DFT results

crystal & space group & theory & result \\
\hline
tetragonal InAcLi$_2$O$_4$ & I-42m, no. 121 & r2SCAN meta-GGA & electric field gradient (EFG) V$_{zz}$ at lithium nuclei 0.39 ×10²¹ V/m²; η of the EFG at Li 0.00; abs(C$_Q$) for Li 0.372 MHz; highest Li NQR frequency 0.186 MHz; electric field gradient (EFG) V$_{zz}$ at indium nuclei 0.41 ×10²¹ V/m²; η of the EFG at In 0.00 \\
hexagonal C$_3$H$_{16}$F$_7$N & P6$_3$, no. 173 & r²SCAN+rVV10 & electric field gradient (EFG) V$_{zz}$ at carbon nuclei 4.07 ×10²¹ V/m²; η of the EFG at C 0.02; electric field gradient (EFG) V$_{zz}$ at nitrogen nuclei -1.96 ×10²¹ V/m²; η of the EFG at N 0.00; abs(C$_Q$) for N 0.970 MHz; highest N NQR frequency 0.728 MHz \\
monoclinic Sn$_2$CdO$_2$BrCl & Cm, no. 8 & r²SCAN+rVV10 & electric field gradient (EFG) V$_{zz}$ at cadmium nuclei -7.31 ×10²¹ V/m²; η of the EFG at Cd 0.33; electric field gradient (EFG) V$_{zz}$ at bromine nuclei 7.56 ×10²¹ V/m²; η of the EFG at Br 0.11; abs(C$_Q$) for Br 56.4 MHz; highest Br NQR frequency 28.3 MHz \\
rhombohedral PbCsF$_3$ & R3c, no. 161 & r2SCAN meta-GGA & electric field gradient (EFG) V$_{zz}$ at cesium nuclei 1.19 ×10²¹ V/m²; η of the EFG at Cs 0.00; abs(C$_Q$) for Cs 0.099 MHz; highest Cs NQR frequency 0.021 MHz; electric field gradient (EFG) V$_{zz}$ at lead nuclei -9.85 ×10²¹ V/m²; η of the EFG at Pb 0.00 \\